First-principles data

formula; symmetry; method; result
Ni2PdPt3; P4/mmm, no. 123; r²SCAN; "C11 377 GPa; C12 135 GPa; C13 190 GPa; C33 290 GPa; C44 116 GPa; C66 73.6 GPa"
Ba3AlO; Pm-3m, no. 221; r2SCAN+rVV10; "C11 55.0 GPa; C12 27.4 GPa; C44 20.8 GPa"